First-principles data

baddeleyite (zirconium dioxide), Cl–Ge defect pair (Cl_O–Ge_Zr)
functional: HSE
metastable charge-state transition level (+4/+3) under the CBM: 5.13 eV
metastable charge-state transition level (+3/+2) referenced to the VBM: 0.40 eV
metastable charge-state transition level (+3/+2) under the CBM: 4.81 eV
metastable charge-state transition level (+2/+1) referenced to the VBM: 0.38 eV
metastable charge-state transition level (+2/+1) under the CBM: 4.83 eV